Cl₂FPu in #160 by r2SCAN+rVV10 -> volume magnetization μ0M 0.64 T
IrMnO₆Sc in #163 by r2SCAN+U -> volume magnetization μ0M 0.12 T, Fermi-level spin polarization 88 %
Mo₂Ti₆Zn in #12 by r2SCAN meta-GGA -> volume magnetization μ0M 0.26 T, Fermi-level spin polarization -6 %
AgCr₂S₄ in #227 by r2SCAN meta-GGA -> volume magnetization μ0M 0.46 T, Fermi-level spin polarization 61 %
Ge₃Sb₅Yb₈ in #139 by r2SCAN+rVV10 -> volume magnetization μ0M 0.021 T, Fermi-level spin polarization -47 %